Simulation summary

Crystal & Space group & Functional & Unit-cell volume (Z = 2) [Å³] \\
\hline
LaZn3As3 & #194 & DFT-r2SCAN & 315.0 \\